{"formula": "LaCoAg", "sg": "C2/m", "xc": "r2SCAN", "lanthanum electric field gradient (V_zz) [×10²¹ V/m²]": 4.54, "(V_xx − V_yy)/V_zz at the La site": 0.34, "magnitude of the La quadrupole coupling constant [MHz]": 22.6, "highest pure quadrupole resonance frequency of lanthanum [MHz]": 4.79, "cobalt electric field gradient (V_zz) [×10²¹ V/m²]": 4.98, "(V_xx − V_yy)/V_zz at the Co site": 0.63}
{"formula": "ScPSe3S", "sg": "P-1", "xc": "r2SCAN+rVV10", "sulfur electric field gradient (V_zz) [×10²¹ V/m²]": 17.4, "(V_xx − V_yy)/V_zz at the S site": 0.14, "magnitude of the S quadrupole coupling constant [MHz]": 29.2, "highest pure quadrupole resonance frequency of sulfur [MHz]": 14.6}
{"formula": "CsMgCoH₆", "sg": "P312, No. 149", "xc": "r2SCAN", "cesium electric field gradient (V_zz) [×10²¹ V/m²]": -16.6, "(V_xx − V_yy)/V_zz at the Cs site": 0.00, "magnitude of the Cs quadrupole coupling constant [MHz]": 1.38, "highest pure quadrupole resonance frequency of cesium [MHz]": 0.295, "magnesium electric field gradient (V_zz) [×10²¹ V/m²]": 3.02, "(V_xx − V_yy)/V_zz at the Mg site": 0.00}
{"formula": "ZnMn₃(P₂O₇)₂", "sg": "P2₁/c, No. 14", "xc": "r2SCAN+U", "zinc electric field gradient (V_zz) [×10²¹ V/m²]": 11.9, "(V_xx − V_yy)/V_zz at the Zn site": 0.10, "magnitude of the Zn quadrupole coupling constant [MHz]": 35.1, "highest pure quadrupole resonance frequency of zinc [MHz]": 10.5}
{"formula": "Ba₂PtS₃", "sg": "Immm, No. 71", "xc": "r2SCAN+rVV10", "barium electric field gradient (V_zz) [×10²¹ V/m²]": -4.39, "(V_xx − V_yy)/V_zz at the Ba site": 0.96, "magnitude of the Ba quadrupole coupling constant [MHz]": 25.0, "highest pure quadrupole resonance frequency of barium [MHz]": 14.3}
{"formula": "Cs2RbMn3Cl9", "sg": "R-3m", "xc": "r2SCAN+U+rVV10", "cesium electric field gradient (V_zz) [×10²¹ V/m²]": 2.30, "(V_xx − V_yy)/V_zz at the Cs site": 0.00, "magnitude of the Cs quadrupole coupling constant [MHz]": 0.190, "highest pure quadrupole resonance frequency of cesium [MHz]": 0.041, "rubidium electric field gradient (V_zz) [×10²¹ V/m²]": 0.58, "(V_xx − V_yy)/V_zz at the Rb site": 0.00}
{"formula": "BaSiF₆", "sg": "R3̄m, No. 166", "xc": "r2SCAN", "barium electric field gradient (V_zz) [×10²¹ V/m²]": 1.02, "(V_xx − V_yy)/V_zz at the Ba site": 0.00, "magnitude of the Ba quadrupole coupling constant [MHz]": 5.85, "highest pure quadrupole resonance frequency of barium [MHz]": 2.92, "silicon electric field gradient (V_zz) [×10²¹ V/m²]": -0.24, "(V_xx − V_yy)/V_zz at the Si site": 0.00}
{"formula": "CuZnCr₄Te₈", "sg": "F4̄3m, No. 216", "xc": "r2SCAN+rVV10", "copper electric field gradient (V_zz) [×10²¹ V/m²]": 0.00, "zinc electric field gradient (V_zz) [×10²¹ V/m²]": 0.00, "chromium electric field gradient (V_zz) [×10²¹ V/m²]": -0.59, "(V_xx − V_yy)/V_zz at the Cr site": 0.00, "magnitude of the Cr quadrupole coupling constant [MHz]": 2.13, "highest pure quadrupole resonance frequency of chromium [MHz]": 1.06}
{"formula": "CaAsI", "sg": "P21/m", "xc": "r2SCAN+rVV10", "calcium electric field gradient (V_zz) [×10²¹ V/m²]": -0.49, "magnitude of the Ca quadrupole coupling constant [MHz]": 0.483, "highest pure quadrupole resonance frequency of calcium [MHz]": 0.102, "arsenic electric field gradient (V_zz) [×10²¹ V/m²]": -35.8, "(V_xx − V_yy)/V_zz at the As site": 0.24}
{"formula": "WB₂", "sg": "R3̄m, No. 166", "xc": "r2SCAN", "tungsten electric field gradient (V_zz) [×10²¹ V/m²]": -10.3, "(V_xx − V_yy)/V_zz at the W site": 0.00}
{"formula": "Rb₂TlMn₂F₇", "sg": "I4/mmm, No. 139", "xc": "r2SCAN+U", "manganese electric field gradient (V_zz) [×10²¹ V/m²]": -0.79, "(V_xx − V_yy)/V_zz at the Mn site": 0.00, "magnitude of the Mn quadrupole coupling constant [MHz]": 6.29, "highest pure quadrupole resonance frequency of manganese [MHz]": 1.89}
{"formula": "AgCd₂GaSe₄", "sg": "Pm, No. 6", "xc": "r2SCAN+rVV10", "silver electric field gradient (V_zz) [×10²¹ V/m²]": 4.79, "(V_xx − V_yy)/V_zz at the Ag site": 0.57, "gallium electric field gradient (V_zz) [×10²¹ V/m²]": -5.19, "(V_xx − V_yy)/V_zz at the Ga site": 0.59, "magnitude of the Ga quadrupole coupling constant [MHz]": 21.4, "highest pure quadrupole resonance frequency of gallium [MHz]": 11.3}
{"formula": "PbMgPuO₆", "sg": "P3̄1c, No. 163", "xc": "r2SCAN", "oxygen electric field gradient (V_zz) [×10²¹ V/m²]": 6.81, "(V_xx − V_yy)/V_zz at the O site": 0.59, "magnitude of the O quadrupole coupling constant [MHz]": 4.22, "highest pure quadrupole resonance frequency of oxygen [MHz]": 1.19}
{"formula": "LaIr2Si", "sg": "Cmcm", "xc": "r2SCAN", "lanthanum electric field gradient (V_zz) [×10²¹ V/m²]": -4.96, "magnitude of the La quadrupole coupling constant [MHz]": 24.7, "highest pure quadrupole resonance frequency of lanthanum [MHz]": 5.28, "silicon electric field gradient (V_zz) [×10²¹ V/m²]": -2.01, "(V_xx − V_yy)/V_zz at the Si site": 0.17}
{"formula": "LiCeF₅", "sg": "I4₁/a, No. 88", "xc": "r2SCAN", "lithium electric field gradient (V_zz) [×10²¹ V/m²]": 0.085, "(V_xx − V_yy)/V_zz at the Li site": 1, "magnitude of the Li quadrupole coupling constant [MHz]": 0.083, "highest pure quadrupole resonance frequency of lithium [MHz]": 0.048, "cerium electric field gradient (V_zz) [×10²¹ V/m²]": -12.7, "(V_xx − V_yy)/V_zz at the Ce site": 0.95}
{"formula": "La2LuSbO7", "sg": "Imma", "xc": "r2SCAN", "lutetium electric field gradient (V_zz) [×10²¹ V/m²]": 21.7, "(V_xx − V_yy)/V_zz at the Lu site": 0.55, "magnitude of the Lu quadrupole coupling constant [MHz]": 1832, "highest pure quadrupole resonance frequency of lutetium [MHz]": 380, "antimony electric field gradient (V_zz) [×10²¹ V/m²]": 11.3, "(V_xx − V_yy)/V_zz at the Sb site": 0.30}
{"formula": "LaMg₅Rh₆", "sg": "Cmmm, No. 65", "xc": "r2SCAN", "lanthanum electric field gradient (V_zz) [×10²¹ V/m²]": 3.30, "(V_xx − V_yy)/V_zz at the La site": 0.69, "magnitude of the La quadrupole coupling constant [MHz]": 16.4, "highest pure quadrupole resonance frequency of lanthanum [MHz]": 3.34}
{"formula": "YMgAl₄", "sg": "P3̄m1, No. 164", "xc": "r2SCAN", "yttrium electric field gradient (V_zz) [×10²¹ V/m²]": 1.28, "(V_xx − V_yy)/V_zz at the Y site": 0.00, "magnesium electric field gradient (V_zz) [×10²¹ V/m²]": -0.80, "(V_xx − V_yy)/V_zz at the Mg site": 0.00, "magnitude of the Mg quadrupole coupling constant [MHz]": 3.86, "highest pure quadrupole resonance frequency of magnesium [MHz]": 1.16}
{"formula": "NiIn₃Sn", "sg": "C2/m, No. 12", "xc": "r2SCAN", "nickel electric field gradient (V_zz) [×10²¹ V/m²]": 0.73, "(V_xx − V_yy)/V_zz at the Ni site": 0.35, "magnitude of the Ni quadrupole coupling constant [MHz]": 2.86, "highest pure quadrupole resonance frequency of nickel [MHz]": 1.46, "tin electric field gradient (V_zz) [×10²¹ V/m²]": 11.7, "(V_xx − V_yy)/V_zz at the Sn site": 0.50}
{"formula": "CsCeIn₂Br₆", "sg": "R3, No. 146", "xc": "r2SCAN+U", "cesium electric field gradient (V_zz) [×10²¹ V/m²]": 3.72, "(V_xx − V_yy)/V_zz at the Cs site": 0.00, "magnitude of the Cs quadrupole coupling constant [MHz]": 0.308, "highest pure quadrupole resonance frequency of cesium [MHz]": 0.066}
{"formula": "Y₄Sb₃Te", "sg": "Pmmm, No. 47", "xc": "r2SCAN+rVV10", "tellurium electric field gradient (V_zz) [×10²¹ V/m²]": -2.52, "(V_xx − V_yy)/V_zz at the Te site": 0.55}
{"formula": "TiRhPt₃", "sg": "C2/m, No. 12", "xc": "r2SCAN", "titanium electric field gradient (V_zz) [×10²¹ V/m²]": -1.05, "(V_xx − V_yy)/V_zz at the Ti site": 0.96, "magnitude of the Ti quadrupole coupling constant [MHz]": 6.29, "highest pure quadrupole resonance frequency of titanium [MHz]": 1.21, "rhodium electric field gradient (V_zz) [×10²¹ V/m²]": -3.57}
{"formula": "CeCr₂Si₂C", "sg": "P4/mmm, No. 123", "xc": "r2SCAN", "chromium electric field gradient (V_zz) [×10²¹ V/m²]": -4.81, "(V_xx − V_yy)/V_zz at the Cr site": 0.20, "magnitude of the Cr quadrupole coupling constant [MHz]": 17.5, "highest pure quadrupole resonance frequency of chromium [MHz]": 8.79, "silicon electric field gradient (V_zz) [×10²¹ V/m²]": 1.93, "(V_xx − V_yy)/V_zz at the Si site": 0.00}
{"formula": "Pt12ZnIn3", "sg": "P4/mmm", "xc": "r2SCAN", "zinc electric field gradient (V_zz) [×10²¹ V/m²]": -0.15, "(V_xx − V_yy)/V_zz at the Zn site": 0.00, "magnitude of the Zn quadrupole coupling constant [MHz]": 0.450, "highest pure quadrupole resonance frequency of zinc [MHz]": 0.135}